formula & symmetry & system & theory & remark & result \\
\hline
LaAs2O4Br & P4/mmm & - & CAM-B3LYP & without LO-TO splitting & ω_max(Γ) 573 cm^-1 \\
TiMn2 & P63/mmc & (10-11) surface, ending in half a plane of Mn over TiMn & r2SCAN & - & local magnetic moment of the topmost Mn atoms 3.96 μ_B; local magnetic moment of the topmost Ti atoms 1.19 μ_B \\
Sr2ZnBiP & P21/m & Li on Zn's site & HSE06 & - & trap level Et − Ev (0/-1) 0.00 eV; trap depth Ec − Et (0/-1) 0.84 eV \\
Ag5Sn & Cmmm & (010) surface, 6.0 Å film & vdW-DF2 & - & surface energy σ 0.69 J/m^2 \\
Hf9InSn2 & P4/mmm & - & r2SCAN & - & zz component of the In electric-field-gradient tensor in its principal axis system -0.68 ×10²¹ V/m²; In quadrupolar asymmetry parameter ηQ 0.00; modulus of the indium nuclear quadrupole coupling e²Qq/h 12.6 MHz; highest nuclear quadrupole resonance frequency of indium 2.11 MHz; zz component of the Sn electric-field-gradient tensor in its principal axis system -0.42 ×10²¹ V/m²; Sn quadrupolar asymmetry parameter ηQ 0.00 \\
Rb2CdO2 & Pbcn & - & r2SCAN & - & bandgap (r2SCAN, SOC not included) 1.83 eV \\
Ga2ZnMgBa & C2 & - & MACE-MPA-0 (machine-learned potential) & - & GH 22.45 GPa; isotropic Young's modulus in the Voigt–Reuss–Hill (VRH) scheme 55.93 GPa; frequency of the highest optical mode at Γ in the computed cell 226.8 cm^-1; relative energy vs. I-4m2 ordering -4.401 meV/atom; Poisson's ratio (Hill) 0.245; polycrystalline longitudinal elastic wave velocity vl 3.661 km s⁻¹ \\
PtCoS4 & C2/m & - & r2SCAN+rVV10 & - & bare Drude plasma energy 3.38 eV; lowest of the three principal unscreened plasma energies 2.51 eV; lowest plasmon energy ħω_pl 22.54 eV; solar absorptance αs (opaque) 53 %; daylight transmission at 10 nm thickness 26 %; spectral width of the hyperbolic regime 0.00 eV \\